Simulation summary

We ran DFT (r2SCAN) on Ca2Ni4AlP3 (P-4m2) and found that its Ca 3d partial density of states at the Fermi level per eV per Ca atom is 0.34, its Ni 3d partial density of states at the Fermi level per eV per Ni atom is 0.69, its Al 3p partial density of states at the Fermi level per eV per Al atom is 0.35 and its P 3p partial density of states at the Fermi level per eV per P atom is 0.42.
When Ca2RuN2 (C2/m) is calculated with DFT (r2SCAN), the Ca 3d partial density of states at the Fermi level per eV per Ca atom is 0.22, the Ru 4d partial density of states at the Fermi level per eV per Ru atom is 0.76 and the N 2p partial density of states at the Fermi level per eV per N atom is 0.28.
When YMn10Fe2 (C2221) is calculated with DFT (r2SCAN), the Y 4d partial density of states at the Fermi level per eV per Y atom is 0.54, the Mn 3d partial density of states at the Fermi level per eV per Mn atom is 0.40 and the Fe 3d partial density of states at the Fermi level per eV per Fe atom is 0.53.
When Mg3Ag (P63/mmc) is calculated with DFT (r2SCAN), the Ag 4d partial density of states at the Fermi level per eV per Ag atom is 0.022.
When MgB (R-3m) is calculated with DFT (r2SCAN), the B 2p partial density of states at the Fermi level per eV per B atom is 0.25.
When FrUZrTe5 (Pmma) is calculated with r2SCAN+rVV10, the U 6d partial density of states at the Fermi level per eV per U atom is 0.11, the U 5f partial density of states at the Fermi level per eV per U atom is 1.06, the Zr 4d partial density of states at the Fermi level per eV per Zr atom is 0.23, the Te 5s partial density of states at the Fermi level per eV per Te atom is 0.007 and the Te 5p partial density of states at the Fermi level per eV per Te atom is 0.21.
We ran r2SCAN+rVV10 on SrSnSb2 (I4/mcm) and found that its Sr 4d partial density of states at the Fermi level per eV per Sr atom is 0.060, its Sn 5s partial density of states at the Fermi level per eV per Sn atom is 0.047, its Sn 5p partial density of states at the Fermi level per eV per Sn atom is 0.039, its Sb 5s partial density of states at the Fermi level per eV per Sb atom is 0.008 and its Sb 5p partial density of states at the Fermi level per eV per Sb atom is 0.20.
When Hf2Pd4ZnAl (P-3m1) is calculated with DFT (r2SCAN), the Hf 5d partial density of states at the Fermi level per eV per Hf atom is 0.97, the Pd 4d partial density of states at the Fermi level per eV per Pd atom is 0.15, the Zn 3d partial density of states at the Fermi level per eV per Zn atom is 0.011 and the Al 3p partial density of states at the Fermi level per eV per Al atom is 0.75.
We ran DFT (r2SCAN) on Ti3As (P42/n) and found that its Ti 3d partial density of states at the Fermi level per eV per Ti atom is 0.73, its As 4s partial density of states at the Fermi level per eV per As atom is 0.003 and its As 4p partial density of states at the Fermi level per eV per As atom is 0.038.
When Cu2AuSiS4 (I-42m) is calculated with DFT (r2SCAN), the Cu 3d partial density of states at the Fermi level per eV per Cu atom is 0.92, the Au 5d partial density of states at the Fermi level per eV per Au atom is 0.82, the Si 3p partial density of states at the Fermi level per eV per Si atom is 0.061 and the S 3p partial density of states at the Fermi level per eV per S atom is 0.80.
When Y4GeSb2As (P2/m) is calculated with r2SCAN+rVV10, the Y 4d partial density of states at the Fermi level per eV per Y atom is 0.24, the Ge 4s partial density of states at the Fermi level per eV per Ge atom is 0.004, the Ge 4p partial density of states at the Fermi level per eV per Ge atom is 0.77, the Sb 5s partial density of states at the Fermi level per eV per Sb atom is 0.003, the Sb 5p partial density of states at the Fermi level per eV per Sb atom is 0.36 and the As 4s partial density of states at the Fermi level per eV per As atom is 0.002.
We ran DFT (r2SCAN) on Y2Pt (C2/m) and found that its Y 4d partial density of states at the Fermi level per eV per Y atom is 0.73 and its Pt 5d partial density of states at the Fermi level per eV per Pt atom is 0.11.
When NbV6Sn6 (P6/mmm) is calculated with DFT (r2SCAN), the Nb 4d partial density of states at the Fermi level per eV per Nb atom is 0.66, the V 3d partial density of states at the Fermi level per eV per V atom is 0.68, the Sn 5s partial density of states at the Fermi level per eV per Sn atom is 0.009 and the Sn 5p partial density of states at the Fermi level per eV per Sn atom is 0.070.
When Hf4Ru3Pd (Pmmm) is calculated with DFT (r2SCAN), the Hf 5d partial density of states at the Fermi level per eV per Hf atom is 0.63, the Ru 4d partial density of states at the Fermi level per eV per Ru atom is 0.37 and the Pd 4d partial density of states at the Fermi level per eV per Pd atom is 0.63.
We ran DFT (r2SCAN) on VFe14Co (Cmmm) and found that its V 3d partial density of states at the Fermi level per eV per V atom is 0.28, its Fe 3d partial density of states at the Fermi level per eV per Fe atom is 0.51 and its Co 3d partial density of states at the Fermi level per eV per Co atom is 0.20.
When IrCuZn2 (I4/mmm) is calculated with DFT (r2SCAN), the Ir 5d partial density of states at the Fermi level per eV per Ir atom is 0.38, the Cu 3d partial density of states at the Fermi level per eV per Cu atom is 0.067 and the Zn 3d partial density of states at the Fermi level per eV per Zn atom is 0.011.
We ran DFT (r2SCAN) on Pt2NbGe (Pmma) and found that its Pt 5d partial density of states at the Fermi level per eV per Pt atom is 0.37, its Nb 4d partial density of states at the Fermi level per eV per Nb atom is 0.94, its Ge 4s partial density of states at the Fermi level per eV per Ge atom is 0.055 and its Ge 4p partial density of states at the Fermi level per eV per Ge atom is 0.31.
We ran r2SCAN+rVV10 on NiV2Se4S2 (C2/m) and found that its Ni 3d partial density of states at the Fermi level per eV per Ni atom is 0.28, its V 3d partial density of states at the Fermi level per eV per V atom is 0.52, its Se 4p partial density of states at the Fermi level per eV per Se atom is 0.14 and its S 3p partial density of states at the Fermi level per eV per S atom is 0.11.
We ran DFT (r2SCAN) on Ca4Pd3Ga (Pmm2) and found that its Ca 3d partial density of states at the Fermi level per eV per Ca atom is 0.21, its Pd 4d partial density of states at the Fermi level per eV per Pd atom is 0.089, its Ga 4s partial density of states at the Fermi level per eV per Ga atom is 0.031 and its Ga 4p partial density of states at the Fermi level per eV per Ga atom is 0.65.
When AgIn12Bi3 (P4/mmm) is calculated with DFT (r2SCAN), the Ag 4d partial density of states at the Fermi level per eV per Ag atom is 0.047, the In 5s partial density of states at the Fermi level per eV per In atom is 0.13, the In 5p partial density of states at the Fermi level per eV per In atom is 0.26, the Bi 6s partial density of states at the Fermi level per eV per Bi atom is 0.030 and the Bi 6p partial density of states at the Fermi level per eV per Bi atom is 0.53.
When FeO(O2)(SO4) (P-1) is calculated with r2SCAN+rVV10, the Fe 3d partial density of states at the Fermi level per eV per Fe atom is 0.26, the S 3p partial density of states at the Fermi level per eV per S atom is 0.001 and the O 2p partial density of states at the Fermi level per eV per O atom is 0.32.
We ran DFT (r2SCAN) on MnPd9Sn2 (P4/mmm) and found that its Mn 3d partial density of states at the Fermi level per eV per Mn atom is 0.20, its Pd 4d partial density of states at the Fermi level per eV per Pd atom is 0.57, its Sn 5s partial density of states at the Fermi level per eV per Sn atom is 0.096 and its Sn 5p partial density of states at the Fermi level per eV per Sn atom is 0.21.
When AgAu2Zn6 (C2/m) is calculated with DFT (r2SCAN), the Ag 4d partial density of states at the Fermi level per eV per Ag atom is 0.031, the Au 5d partial density of states at the Fermi level per eV per Au atom is 0.051 and the Zn 3d partial density of states at the Fermi level per eV per Zn atom is 0.005.
We ran DFT (r2SCAN) on Mg3Pt5 (Cmmm) and found that its Pt 5d partial density of states at the Fermi level per eV per Pt atom is 0.50.